[r2SCAN+rVV10] InTe2 (space group C2/m) (remark: has imaginary modes; may be too low, without LO-TO splitting): largest phonon frequency in the Brillouin zone = 176 cm^-1